Simulation summary

* Ti3Mn3SiAs2 [P-62m]: r2SCAN meta-GGA interband ε$_{2}$ averaged over 800–2500 nm 31
* AlNiV [Cmcm, no. 63]: r2SCAN meta-GGA interband ε$_{2}$ averaged over 800–2500 nm 38
* La$_{6}$Ge$_{2}$PSe$_{3}$ [C2/m, no. 12]: r2SCAN+rVV10 interband ε$_{2}$ averaged over 800–2500 nm 6.4
* SnNi$_{3}$La$_{4}$ [Pmm2, no. 25]: r2SCAN meta-GGA interband ε$_{2}$ averaged over 800–2500 nm 34